Computed values

* rhombohedral RuLaSr2O6 [R-3]: MACE-MPA-0 (machine-learned potential) unit cell volume (hexagonal axes, 30 atoms) 453.6 Å³
* Y$_{2}$Pd$_{6}$B [R$\bar{3}$m]: DFT (LDA) unit cell volume (hexagonal axes, Z = 3) 414.1 Å³
* TiMn$_{2}$ [P6$_{3}$/mmc]: PET-OMAD-S (machine-learned potential) unit cell volume (Z = 4) 146.0 Å³
* CaRuIn [Pnma]: MACE-MPA-0 (machine-learned potential) unit cell volume 270.0 Å³, number of formula units Z 4
* InAl$_{3}$N$_{3}$As [R3m]: HSE12s+SOC unit cell volume (hexagonal axes, 24 atoms) 338.3 Å³
* Ir$_{3}$Fe$_{3}$Ni [Cmcm]: PET-OMat-S (machine-learned potential) (remark: not the ground state) unit cell volume (28 atoms) 358.8 Å³
* cubic InCsI2 [Fm-3m]: r²SCAN+rVV10 unit cell volume 661.1 Å³, number of atoms in the cell 16
* Cd$_{2}$ScGe [P4/mmm]: DFT-r2SCAN unit cell volume (4 atoms) 79.67 Å³